BaFeF6 in R-3m
functional: r²SCAN+U
unit-cell volume (hexagonal axes, 24 atoms): 335.0 Å³

AgHoTe2 in P-42_1m, no. 113
functional: PBEsol
unit-cell volume: 226.6 Å³
number of formula units Z: 2

BCu2LaRh2 in Cmm2, no. 35
functional: r²SCAN
unit-cell volume: 359.3 Å³
number of formula units Z: 4
volume per atom: 14.97 Å³

Ru2WZn in Fm-3m, no. 225
functional: vdW-DF-cx
unit-cell volume: 223.3 Å³
number of formula units Z: 4